Simulation summary

Task: estimate the DFT-r2SCAN result for Pd2BaAsP (I4/mmm).
Answer: mean ε2 over 800–2500 nm (interband only, no Drude term) 17

Q: What does r²SCAN+rVV10 give for a-Se48Te27Ge25 (remark: a learned potential made the glass)?
A: The average Born dynamical charge of germanium is 2.43 e, the average Born dynamical charge of selenium is -1.26 e and the average Born dynamical charge of tellurium is -0.01 e.

Q: What does r²SCAN+rVV10 give for BP4S3Br3 (P21/m)?
A: The DOS effective mass md* of the conduction band is 4.1 mₑ, the 300 K effective density of conduction-band states NC is 2.1e+20 cm⁻³, the E_CB2 − E_CB1 is 0.00 eV, the effective mass of holes is 3.1 mₑ, the effective hole mass for density of states calculations is 3.3 mₑ and the 300 K effective density of valence-band states NV is 1.5e+20 cm⁻³.

Q: What does DFT-r2SCAN give for the (101) surface plane of iron boride Fe5B3 (I4/mcm) (B termination above Fe, B and Fe)?
A: The E_vac − EF is 4.72 eV.

Task: estimate the DFT-HSE06 result for La3KCs2Te3Se3 (P1).
Answer: calculated band gap 2.55 eV

Task: estimate the DFT-r2SCAN result for a ZnCd2SeTe2(010) slab (Cm) (8.8 Å film).
Answer: E_vac − E_CBM 3.74 eV

Q: What does r²SCAN+rVV10 give for CeCmPo6 (Amm2) (remark: One compound that might be among its lowest competing phases, Ce10Po19 (structure by analogy, space group P4_2/n, with 58 atoms in its primitive cell), went uncalculated, so the energy above the hull may be too low)?
A: The energy above the convex hull is 0.0 meV atom⁻¹.

Q: What does DFT-r2SCAN give for the actinium copper ruthenium oxide Ac3Cu2RuO9 (C2/m)?
A: The heat of formation is -2.35 eV atom⁻¹.

Q: What does DFT-HSE06 give for La4Ni3O10 (I4/mmm)?
A: The calculated band gap in one spin channel is 3.74 eV.

Q: What does DFT-r2SCAN give for the lanthanum aluminum boride LaAl2B28 (P1)?
A: The stiffness coefficient c24 is 13.8 GPa, the stiffness coefficient c25 is -8.8 GPa, the stiffness coefficient c26 is 23.4 GPa, the stiffness coefficient c34 is 5.6 GPa, the stiffness coefficient c35 is -17.2 GPa and the stiffness coefficient c36 is -3.8 GPa.

Task: estimate the r²SCAN + spin-orbit coupling result for the Zr-Fe-Ru compound Zr2FeRu (Fm-3m).
Answer: magnetic anisotropy ΔE -0.094 meV per magnetic atom

Task: estimate the DFT-r2SCAN result for the (112) surface of NiPt (I41/amd) (ending in NiPt over NiPt).
Answer: displacement of surface nickel atoms away from the middle of the slab -0.04 Å and displacement of surface platinum atoms away from the middle of the slab 0.01 Å